Computed values

Within r²SCAN+rVV10, CsKPaCl6 (space group P-31c, #163) is found to have a mean atomic volume of 34.6 Å^3/atom.
Within r2SCAN, Sr3Au2Sn (space group P4/mmm, #123) is found to have a DOS(EF) of 0.53 per eV per atom.
Within HSE06, the La2CuSn6 (010) surface (space group Amm2, #38) (film 6.7 angstroms in thickness) is found to have a calculated band gap of 0.00 eV.
the Co3In2O8 (100) surface (space group C2/m, #12) (top layer In, then 4 O) was studied in r2SCAN, where its work function equals 5.02 eV.